rhombohedral intermetallic Pd2CuAg (R-3m, rhombohedral); DFT-r2SCAN; cell volume (hexagonal axes, 12 atoms) 176.2 Å³; volume per atom 14.68 Å³
orthorhombic intermetallic WMo2 (Fmmm, orthorhombic); DFT-PBEsol; volume of the conventional unit cell 185.1 Å³; number of atoms in the cell 12
Si6O11(C4H10N2)(OH)2 (C2/c); DFT-HSE06; unit cell volume (Z = 4) 1758 Å³; volume per atom 11.88 Å³
monoclinic C14H20Br2O2 (P21/c, monoclinic); r²SCAN+rVV10; volume of the conventional unit cell 714.4 Å³; number of formula units Z 2; volume per atom 9.400 Å³
rock-salt TiN (Fm-3m); PET-MAD-S 1.6 (machine-learned potential); unit-cell volume 76.30 Å³; number of formula units Z 4; volume per atom 9.538 Å³
rhombohedral Li5PrZnSb3 (lithium praseodymium zinc antimonide) (R3m, rhombohedral); r²SCAN+rVV10; conventional cell volume (hexagonal axes) 609.9 Å³; number of atoms in the cell 30
orthorhombic CaSnZn2O4 (calcium tin zinc oxide) (Pmm2, orthorhombic); DFT (LDA) (remark: doubtful: it relaxed to a cell whose proportions differ from the given one's by over 8%); unit-cell volume (8 atoms) 120.4 Å³
α-beryllium sulfate; DFT-r2SCAN; cell volume V 140.2 Å³; number of formula units Z 2; volume per atom 11.68 Å³
tetragonal intermetallic Ni3Pd (I4/mmm, tetragonal); DFT-r2SCAN; cell volume V (Z = 2) 93.92 Å³
Ca2Pd3Ga4 (Cmce); DFT-r2SCAN; unit cell volume 660.2 Å³; number of formula units Z 4
orthorhombic NaAlVO4 (sodium aluminum vanadium oxide) (Cmc21, orthorhombic); DFT-PBEsol; unit cell volume 262.4 Å³; number of formula units Z 4
Mg2Pd5Au5 (C2/m); SevenNet-l3i5 (machine-learned potential); unit-cell volume 400.2 Å³; number of formula units Z 2; volume per atom 16.67 Å³
CsGdNi4Si4 (P4/mmm); DFT-r2SCAN; unit cell volume (10 atoms) 188.2 Å³; volume per atom 18.82 Å³
orthorhombic LiNaNb2Se6 (lithium sodium niobium selenide) (Pmm2, orthorhombic); vdW-DF3-opt2; cell volume 279.6 Å³; number of formula units Z 1; volume per atom 27.96 Å³
tetragonal HfTiNbN3 (hafnium titanium niobium nitride) (I4mm, tetragonal); SG4; cell volume 125.7 Å³; number of atoms in the cell 12
orthorhombic ordered W0.75Mo0.25O3 (Pmmm, orthorhombic); vdW-DF; conventional cell volume (16 atoms) 227.8 Å³
cubic intermetallic CoNi (Fd-3m, cubic); MEAM (force field); volume of the unit cell (32 atoms) 352.0 Å³; volume per atom 11.00 Å³
orthorhombic VFeB2 (vanadium iron boride) (Amm2, orthorhombic); DFT-PBE; cell volume 68.93 Å³; number of formula units Z 2
rhombohedral In3Ga2Al2Sb7 (indium gallium aluminum antimonide) (R3m, rhombohedral); DFT-PBEsol; unit-cell volume (hexagonal axes, Z = 3) 1313 Å³
orthorhombic intermetallic Sr2CaAg (Cmcm, orthorhombic); DFT-r2SCAN; unit cell volume (Z = 4) 639.4 Å³; volume per atom 39.96 Å³
CSi7 (Cm); PET-OMat-S (machine-learned potential); cell volume V 279.8 Å³; number of atoms in the cell 16
wurtzite-derived Zn2PN3; DFT-r2SCAN; unit cell volume 250.6 Å³; number of formula units Z 4
orthorhombic TlAgSe (thallium silver selenide) (Pnma, orthorhombic); vdW-DF-cx; unit cell volume (12 atoms) 284.3 Å³
orthorhombic ordered PbSe0.5Te0.5 (Pmc21, orthorhombic); DFT-PBEsol; conventional cell volume (8 atoms) 256.5 Å³
orthorhombic ZrTaN3 (zirconium tantalum nitride) (Pnma, orthorhombic); DFT-r2SCAN; volume of the unit cell 214.6 Å³; number of formula units Z 4
tetragonal Li2BiNbO6 (lithium bismuth niobium oxide) (P4/m, tetragonal); SevenNet-0 (machine-learned potential); volume of the conventional unit cell (Z = 1) 126.4 Å³
cubic silica (Fd-3m, cubic); DFT-PBEsol; volume of the conventional unit cell (Z = 8) 411.0 Å³
rhombohedral Na2TlScI6 (sodium thallium scandium iodide) (R3, rhombohedral); r²SCAN+rVV10; unit cell volume (hexagonal axes, 30 atoms) 1153 Å³; volume per atom 38.42 Å³
orthorhombic SnHfSi2O8 (Cmmm, orthorhombic); DFT-PBE; cell volume (Z = 2) 248.7 Å³
cubic intermetallic NbIrTiAl (F-43m, cubic); DFT-HSE06 (remark: not the ground state); cell volume 249.5 Å³; number of atoms in the cell 16; volume per atom 15.59 Å³
LiZn2BO4 (Pc); DFT-r2SCAN; conventional cell volume 150.1 Å³; number of formula units Z 2
triclinic GaAlSTeSe (P1, triclinic); DFT-PBEsol; conventional cell volume 260.4 Å³; number of formula units Z 2